Formula & Space group & Functional & Interband contribution to ε_2 at 3 eV & Interband contribution to ε_2 at 5 eV \\
\hline
NdPtSi & I41md & r2SCAN meta-GGA & 7.7 & 9.2 \\